Calculated properties

Within r²SCAN+rVV10, C18H17NO (P-1) is found to have a field gradient Vzz (O) of -15.6 ×10²¹ V/m², a field gradient's asymmetry (O) of 0.14, a quadrupole coupling size (O) of 9.66 MHz, a highest NQR line (O) of 2.89 MHz, a field gradient Vzz (N) of -8.87 ×10²¹ V/m² and a field gradient's asymmetry (N) of 0.12.

SrLaNiRuO6 (Pc) was studied in r²SCAN+U, where its field gradient Vzz (Sr) equals -3.92 ×10²¹ V/m², its field gradient's asymmetry (Sr) equals 0.73, its quadrupole coupling size (Sr) equals 28.9 MHz, its highest NQR line (Sr) equals 4.61 MHz, its field gradient Vzz (La) equals -9.95 ×10²¹ V/m² and its field gradient's asymmetry (La) equals 0.76.

Bi2ZnO6 (P-31m) was studied in r²SCAN, where its field gradient Vzz (Bi) equals 17.2 ×10²¹ V/m², its field gradient's asymmetry (Bi) equals 0.00, its quadrupole coupling size (Bi) equals 175 MHz, its highest NQR line (Bi) equals 29.2 MHz, its field gradient Vzz (Zn) equals 0.80 ×10²¹ V/m² and its field gradient's asymmetry (Zn) equals 0.00.

Ni3(AsO4)2 (P-1) was studied in r²SCAN+U, where its field gradient Vzz (As) equals 4.46 ×10²¹ V/m², its field gradient's asymmetry (As) equals 0.20, its quadrupole coupling size (As) equals 33.5 MHz and its highest NQR line (As) equals 16.9 MHz.

CaRhAu (Imma) was studied in r²SCAN, where its field gradient Vzz (Ca) equals 0.34 ×10²¹ V/m², its field gradient's asymmetry (Ca) equals 0.94, its quadrupole coupling size (Ca) equals 0.338 MHz, its highest NQR line (Ca) equals 0.065 MHz, its field gradient Vzz (Rh) equals -6.42 ×10²¹ V/m² and its field gradient's asymmetry (Rh) equals 0.51.

lithium vanadium oxyfluoride (C2/m) was studied in r²SCAN+U, where its field gradient Vzz (Li) equals 0.028 ×10²¹ V/m², its field gradient's asymmetry (Li) equals 0.01, its quadrupole coupling size (Li) equals 0.027 MHz, its highest NQR line (Li) equals 0.013 MHz, its field gradient Vzz (V) equals 6.19 ×10²¹ V/m² and its field gradient's asymmetry (V) equals 0.82.

Within r²SCAN+U, quadruple perovskite EuCu3Fe4O12 is found to have a field gradient Vzz (Cu) of -13.2 ×10²¹ V/m², a field gradient's asymmetry (Cu) of 0.27, a quadrupole coupling size (Cu) of 70.2 MHz, a highest NQR line (Cu) of 35.5 MHz, a field gradient Vzz (Fe) of -0.77 ×10²¹ V/m² and a field gradient's asymmetry (Fe) of 0.91.

Within r²SCAN, Ti2Ni2Ga (P4/mbm) is found to have a field gradient Vzz (Ti) of 3.48 ×10²¹ V/m², a field gradient's asymmetry (Ti) of 0.62, a quadrupole coupling size (Ti) of 20.8 MHz, a highest NQR line (Ti) of 4.27 MHz, a field gradient Vzz (Ni) of 4.57 ×10²¹ V/m² and a field gradient's asymmetry (Ni) of 0.38.

Within r²SCAN+rVV10, C17H11Cl2CuN3 (P-1) is found to have a field gradient Vzz (Cu) of -14.4 ×10²¹ V/m², a field gradient's asymmetry (Cu) of 0.80, a quadrupole coupling size (Cu) of 76.6 MHz and a highest NQR line (Cu) of 42.2 MHz.

Within r²SCAN, ZrSn3F10 (Cmcm) is found to have a field gradient Vzz (Zr) of -13.5 ×10²¹ V/m², a field gradient's asymmetry (Zr) of 0.19, a quadrupole coupling size (Zr) of 57.6 MHz and a highest NQR line (Zr) of 17.2 MHz.

SrCaSbF2 (I4mm) was studied in r²SCAN, where its field gradient Vzz (F) equals -1.60 ×10²¹ V/m² and its field gradient's asymmetry (F) equals 0.47.

Mg5FeO6 (C2/m) was studied in r²SCAN+U, where its field gradient Vzz (Fe) equals 19.2 ×10²¹ V/m² and its field gradient's asymmetry (Fe) equals 0.14.

YbBiBr6 (R3) was studied in r²SCAN+rVV10, where its field gradient Vzz (Bi) equals 0.78 ×10²¹ V/m², its field gradient's asymmetry (Bi) equals 0.09, its quadrupole coupling size (Bi) equals 7.96 MHz and its highest NQR line (Bi) equals 1.33 MHz.

Ti5Ta4Nb2 (P-1) was studied in r²SCAN, where its field gradient Vzz (Nb) equals 1.89 ×10²¹ V/m², its field gradient's asymmetry (Nb) equals 0.99, its quadrupole coupling size (Nb) equals 14.6 MHz and its highest NQR line (Nb) equals 2.23 MHz.

Within r²SCAN, Ba3Pd3Cu (C2/m) is found to have a field gradient Vzz (Cu) of 4.10 ×10²¹ V/m², a field gradient's asymmetry (Cu) of 0.22, a quadrupole coupling size (Cu) of 21.8 MHz and a highest NQR line (Cu) of 11.0 MHz.

LaSc2Mg (Immm) was studied in r²SCAN, where its field gradient Vzz (La) equals -10.7 ×10²¹ V/m², its field gradient's asymmetry (La) equals 0.71, its quadrupole coupling size (La) equals 53.5 MHz, its highest NQR line (La) equals 10.8 MHz, its field gradient Vzz (Sc) equals 1.45 ×10²¹ V/m² and its field gradient's asymmetry (Sc) equals 0.11.

ThSe2Cl2 (C2/m) was studied in r²SCAN+rVV10, where its field gradient Vzz (Th) equals -8.70 ×10²¹ V/m², its field gradient's asymmetry (Th) equals 0.10, its quadrupole coupling size (Th) equals 654 MHz, its highest NQR line (Th) equals 196 MHz, its field gradient Vzz (Cl) equals 4.06 ×10²¹ V/m² and its field gradient's asymmetry (Cl) equals 1.

TlSmGeS4 (P21/m) was studied in r²SCAN+rVV10, where its field gradient Vzz (Tl) equals 5.79 ×10²¹ V/m², its field gradient's asymmetry (Tl) equals 0.03, its field gradient Vzz (Ge) equals -2.94 ×10²¹ V/m², its field gradient's asymmetry (Ge) equals 0.07, its quadrupole coupling size (Ge) equals 13.9 MHz and its highest NQR line (Ge) equals 2.32 MHz.

Within r²SCAN, Y2NiRuZn (Imm2) is found to have a field gradient Vzz (Y) of -6.26 ×10²¹ V/m², a field gradient's asymmetry (Y) of 0.82, a field gradient Vzz (Ni) of -4.42 ×10²¹ V/m², a field gradient's asymmetry (Ni) of 0.98, a quadrupole coupling size (Ni) of 17.3 MHz and a highest NQR line (Ni) of 9.97 MHz.

Within r²SCAN, NaTlReF6 (P-31c) is found to have a field gradient Vzz (Na) of 0.63 ×10²¹ V/m², a field gradient's asymmetry (Na) of 0.00, a quadrupole coupling size (Na) of 1.59 MHz, a highest NQR line (Na) of 0.793 MHz, a field gradient Vzz (Tl) of -3.78 ×10²¹ V/m² and a field gradient's asymmetry (Tl) of 0.00.

Within r²SCAN, Ag2ZnGa (Imm2) is found to have a field gradient Vzz (Ag) of 1.21 ×10²¹ V/m², a field gradient's asymmetry (Ag) of 0.22, a field gradient Vzz (Zn) of -3.38 ×10²¹ V/m², a field gradient's asymmetry (Zn) of 0.07, a quadrupole coupling size (Zn) of 9.97 MHz and a highest NQR line (Zn) of 2.99 MHz.

Rb2LiNbS4 (Fddd) was studied in r²SCAN+rVV10, where its field gradient Vzz (S) equals -0.75 ×10²¹ V/m², its field gradient's asymmetry (S) equals 0.83, its quadrupole coupling size (S) equals 1.27 MHz and its highest NQR line (S) equals 0.702 MHz.

Within r²SCAN, PdHf3S6 (R-3) is found to have a field gradient Vzz (S) of 3.44 ×10²¹ V/m², a field gradient's asymmetry (S) of 0.24, a quadrupole coupling size (S) of 5.78 MHz and a highest NQR line (S) of 2.92 MHz.

La3AgN (Cmcm) was studied in r²SCAN+rVV10, where its field gradient Vzz (Ag) equals 4.92 ×10²¹ V/m², its field gradient's asymmetry (Ag) equals 0.88, its field gradient Vzz (N) equals 0.63 ×10²¹ V/m², its field gradient's asymmetry (N) equals 0.62, its quadrupole coupling size (N) equals 0.309 MHz and its highest NQR line (N) equals 0.280 MHz.